DFT results

When BaY2S4 (Pnma) is calculated with r2SCAN+rVV10 (remark: without LO-TO splitting), the top optical phonon is 336 cm⁻¹.